Simulation summary

Pt2Ir in P-3m1
functional: PBEsol
lowest zone-centre optic mode frequency (negative when imaginary): 83.15 cm^-1
isotropically averaged linear thermal expansion coefficient (TEC) at 300 K: 7.566 10⁻⁶/K
basal-plane linear expansion coefficient α⊥ at 300 K: 7.457 10⁻⁶/K
CTE ∥ c at 300 K: 7.785 10⁻⁶/K
Grüneisen parameter at 300 K: 2.564
heat capacity at constant pressure (300 K): 76.62 J/(mol K)